Calculated properties

Crystal, Space group, System, Theory, Remark, Result
MgGa, "I41/a, #88", -, DFT (r2SCAN), -, superconducting energy gap 0.15 meV; relative variation of the superconducting energy gap Δ 19 %; λ_L 48 nm; superconducting coherence length 710 nm; electronic specific heat coefficient γ including electron-phonon enhancement 2.1 mJ/(K² mol of formula units); sum of the spin-up and spin-down DOS at the Fermi energy 0.29 per eV per atom
Sr2CuO2I2, "I4/mmm, #139", -, r²SCAN+rVV10, -, B_0 37 GPa
Sr2GeAsN, "P21/m, #11", -, DFT (r2SCAN), -, B_0 51 GPa
Tl2NiCl8, C2/m, -, r²SCAN+U+rVV10, -, cell volume per atom 26 A^3/atom
HgZn4S2Se3, R3m, -2.4% biaxial strain in the (10-10) plane, DFT (r2SCAN), -, cell volume per atom 22 A^3/atom
RbCuPuCl5, C2/c, -, r²SCAN+rVV10 shifted to the HSE06 gap, -, direct absorption onset at α = 1 μm⁻¹ 2.91 eV; computed excess of the optical onset over the energy gap 0.06 eV; direct absorption onset at α = 10 μm⁻¹ 3.02 eV; α_dir(589 nm) 0.00 per μm; theoretical maximum power conversion efficiency of a 0.5 μm thick solar cell from direct absorption 5.6 %
CsBrF6, "R-3, #148", -, DFT (r2SCAN), -, energy above the ground-state hull 0.0 meV atom⁻¹; cohesive energy (E_coh) 2.50 eV per atom; density ρ 3.78 g/cc
ZrFeIrAl, "F-43m, #216", -, DFT (r2SCAN), -, maximum polar LO phonon wavenumber 311 cm⁻¹
La2AuAl7, P-4m2, -, DFT (r2SCAN), -, formation energy per atom -0.5 eV per atom
CaZnOS, Pnma, at 300 K, DFT (r2SCAN), -, frequency below which phonons contribute 50% of κ_L in 100 nm grains 78 cm⁻¹; frequency below which phonons contribute 90% of κ_L in 100 nm grains 197 cm⁻¹
Zr4N5, "C2/m, #12", (201) surface plane, DFT (r2SCAN), -, non-dissociative CH4 adsorption energy with the r2SCAN functional -0.19 eV
antimony-tellurium glass (54 at.% Sb and 46 at.% Te), -, -, r²SCAN+rVV10, a learned potential made the glass, harmonic phonon specific heat at 100 K 0.170 kJ/(kg K); harmonic phonon specific heat at 150 K 0.185 kJ/(kg K); harmonic phonon specific heat at 200 K 0.192 kJ/(kg K); harmonic phonon specific heat at 250 K 0.195 kJ/(kg K); harmonic phonon specific heat at 300 K 0.196 kJ/(kg K); harmonic phonon specific heat at 400 K 0.198 kJ/(kg K)
LaPtCl, "R-3m, #166", -, r²SCAN+rVV10, -, minimum Pt–Pt interatomic distance 2.68 Å; shortest La–Pt bond length 2.94 Å; shortest La–Cl bond length 2.98 Å
1L PdSe2 contacted by NbC (100), -, -, r²SCAN+rVV10, the sheet didn't stay whole, unrelaxed work of separation W_sep 1.16 J m⁻²; vertical distance between the monolayer and the surface 2.73 Å; work function Φ of the contact 3.72 eV; vacuum level shift on adding the 2D layer 1.07 eV
PdIn2, "Fm-3m, #225", -, DFT (r2SCAN), -, average net Bader charge per Pd atom -0.93 e; average net Bader charge per In atom 0.46 e
Ni2Pt3Zn, P4/mmm, -, DFT (r2SCAN), -, m(Ni) 0.98 μB